Y4Au3Ge (Pmm2) was studied in DFT-r2SCAN, where its main component V_zz of the EFG tensor at Ge equals -4.41 ×10²¹ V/m², its η_Q(Ge) equals 0.12, its size of the Ge NMR quadrupolar coupling C_Q equals 20.9 MHz and its highest pure quadrupole resonance frequency of germanium equals 3.48 MHz.
Within MS-B86bl, NbWMoS₆ (niobium tungsten molybdenum sulfide) (P3m1, #156) (uniaxially strained by +3% along [112̄0], zero transverse strain) is found to have a density of states N(E) averaged over approximately E_F ± 0.2 eV of 0.297 states/eV per atom.
LiBa₂AgAs₂ (lithium barium silver arsenide) (P6̄m2, #187) was studied in DFT-PBEsol, where its θ_D from elastic constants equals 260.5 K.
Within DFT-r2SCAN, a (110) slab of L21 Fe₂VAl (Fe₂VAl termination above Fe₂VAl, from the bulk band edges) is found to have a surface ionization potential (IP) of 4.80 eV.
Within DFT-HSE06, a (112̄0) slab of cinnabar (HgS) (P3₂21, #154) (Hg termination above 2 S and 2 Hg, from the bulk band edges) is found to have a conduction band minimum below the vacuum level of 4.11 eV.
Ag2SbTeSe4 (C2/c) was studied in DFT-r2SCAN, where its main component V_zz of the EFG tensor at Sb equals -2.23 ×10²¹ V/m², its η_Q(Sb) equals 0.56, its size of the Sb NMR quadrupolar coupling C_Q equals 29.2 MHz, its highest pure quadrupole resonance frequency of antimony equals 8.32 MHz, its main component V_zz of the EFG tensor at Te equals -74.5 ×10²¹ V/m² and its η_Q(Te) equals 0.02.
Within DFT-HSE06, chalcopyrite CuAlS₂ (I4̄2d, #122) is found to have a calculated lowest direct band-gap energy E_dir of 3.146 eV. In the lab, CuAlS2 (I-42d) shows a band gap of 3.49 eV (chalcopyrite, direct).
SrTaO₃ (strontium tantalum oxide) (I4/mcm, #140) was studied in HSE12s, where its density of states N(E) averaged over approximately E_F ± 0.2 eV equals 0.203 states/eV per atom.
Within DFT-r2SCAN, Ni₂Si₃P (Pn3̄m, #224) is found to have an occupied Ni d-band center of -3.69 eV.
SrAg₂SiSe₄ (I222, #23) was studied in r²SCAN+rVV10 and r²SCAN (remark: signs depend on the cell's orientation), where its piezoelectric strain constant d14 equals 5.3 pC/N, its piezoelectric strain constant d25 equals -0.3 pC/N and its piezoelectric strain constant d36 equals -1.3 pC/N.
Within r²SCAN+rVV10 shifted to the HSE06 gap, ordered InAs₀.₇₅P₀.₂₅ (Pmm2, #25) is found to have a n (E ∥ a, λ = 589 nm) of 3.73, an index of refraction along b at a wavelength of 589 nm of 3.73 and a refractive index at 589 nm for light polarized along c of 3.72.
Within r²SCAN+rVV10, P63/mmc Li3P(0001) on P42/mmc PtS(100) is found to have a W_sep of 1.94 J/m², a minimum atom–atom distance between film and substrate of 2.19 Å and an interface dipole Δ of -2.04 eV.
Re on W's site in Zn2WO4 (C2/c) was studied in r²SCAN with HSE06 band edges, where its charge-state transition level (0/1+) under the CBM equals 1.46 eV and its charge-state transition level (2-/1-) referenced to the VBM equals 1.38 eV.
Within DFT-r2SCAN, BaGe(AsO₄)₂ (C2/m, #12) is found to have a bulk modulus B of 69 GPa.
Within DFT-r2SCAN, ScZnIn (P63/mmc) is found to have a plasma energy ħω_p of 4.04 eV, a Fermi velocity v_F (rms) of 4.71 ×10⁵ m/s, a ρ_0 × λ of 15.5 ×10⁻¹⁶ Ω m², a minimum plasma energy ħω_p of 3.62 eV, a maximum plasma energy ħω_p of 4.78 eV and a figure of merit ρλ along the optimal transport axis of 12.1 ×10⁻¹⁶ Ω m².
Within DFT-r2SCAN, RhPd₅Zn₆ intermetallic (Cmmm, #65) is found to have a bulk modulus B of 166 GPa.
La₂Al₄Si₄ON (P4/mmm, #123) (in the La₂Rh₄Si₄ON lattice) was studied in DFT-PBEsol, where its density of states N(E) averaged over approximately E_F ± 0.4 eV equals 0.542 states/eV per atom.
Within DFT-r2SCAN, IrPd₃Ga₄ intermetallic (R3, #146) is found to have an imaginary part of the dielectric constant due to interband transitions at 3 eV of 16 and an imaginary part of the dielectric constant due to interband transitions at 5 eV of 7.5.
Within DFT-r2SCAN, ScZrIrCu (F-43m) is found to have a real dielectric function ε_1(633 nm) of -0.84 and an ε_2 at 633 nm of 11.
Within DFT-r2SCAN, SrSiF₆ (R3̄m, #166) is found to have a shear modulus of elasticity of 31.8 GPa, a Young's modulus of 83.1 GPa, a Poisson's ratio of 0.31, a ρ_calc of 4.10 g/cm^3, a bulk modulus under hydrostatic loading of 71.0 GPa and a universal anisotropy factor A_U of 0.59.
Within r²SCAN+rVV10, the nickel antimonide (101̄1)/gold(I) bromide (001) interface is found to have a minimum atom–atom distance between film and substrate of 2.41 Å and an interface dipole Δ of -0.22 eV.
Within DFT-r2SCAN, Ag₄Ga intermetallic (Fdd2, #43) is found to have an imaginary part of the dielectric constant due to interband transitions at 0.5 eV of 76, an imaginary part of the dielectric constant due to interband transitions at 0.75 eV of 63, an imaginary part of the dielectric constant due to interband transitions at 1 eV of 62, an imaginary part of the dielectric constant due to interband transitions at 1.25 eV of 36, an imaginary part of the dielectric constant due to interband transitions at 1.5 eV of 23 and an imaginary part of the dielectric constant due to interband transitions at 2 eV of 16.
AgHSe (Aem2, #39) (ε_biax = +1% in the (100) plane) was studied in rVV10, where its softest optical mode frequency at q = 0 (negative if unstable) equals 47.60 cm-1.
K5EuTaP4 (Cc) was studied in r²SCAN+rVV10, where its effective electron mass at 6° to the ab-plane normal equals 2.3 m₀, its electron effective mass m_e* along the b direction equals 5.9 m₀ and its electron effective mass along a direction 6° from [100] equals 7.9 m₀.